DFT results

DFT (r2SCAN) run on MoRuP in Pnma finished: calculated density = 9.36 g/cm^3, decomposition energy ΔEd (compound minus competing phases) = -40 meV per atom, E_coh = 5.67 eV atom⁻¹, DOS at the Fermi level = 0.41 per eV per atom